With DFT-r2SCAN, we obtain for alpha-magnesium pyrovanadate(10-1) surface (O termination above O, O and MgV, from the bulk band edges) a conduction band minimum below the vacuum level of 4.69 eV. With DFT-r2SCAN, we obtain for the (11-20) surface of MgIn2TiO6 (R3) (ending in 2 O over O, from the bulk band edges) a conduction band minimum below the vacuum level of 4.00 eV.